Q: What does DFT (r2SCAN) give for TiMo2 (I4/mmm)?
A: The rms Fermi velocity is 5.64 10⁵ m/s.

Q: What does DFT (r2SCAN) give for NaCl-type germanium monoarsenide?
A: The rms Fermi velocity is 16.04 10⁵ m/s, the plasma frequency ωp along a is 10.26 eV, the ħω_p,b is 10.26 eV and the c-axis plasma frequency is 10.26 eV.

Task: estimate the DFT (r2SCAN) result for Y₃GaN₂ (P6₃/mmc).
Answer: rms Fermi velocity 5.28 10⁵ m/s, plasma frequency ωp along a 4.44 eV, ħω_p,b 4.44 eV and c-axis plasma frequency 1.14 eV

Task: estimate the DFT (r2SCAN) result for MgTi₃N₄ (Cmmm).
Answer: rms Fermi velocity 5.42 10⁵ m/s, plasma frequency ωp along a 5.01 eV, ħω_p,b 4.97 eV and c-axis plasma frequency 4.98 eV

Task: estimate the DFT (r2SCAN) result for SrCu₂Ga₈ (I4/mmm).
Answer: rms Fermi velocity 8.59 10⁵ m/s, plasma frequency ωp along a 6.32 eV, ħω_p,b 6.32 eV and c-axis plasma frequency 4.18 eV

Task: estimate the DFT (r2SCAN) result for ZrTiPt6 (P63/mmc).
Answer: rms Fermi velocity 3.85 10⁵ m/s, plasma frequency ωp along a 1.37 eV, ħω_p,b 1.37 eV and c-axis plasma frequency 2.42 eV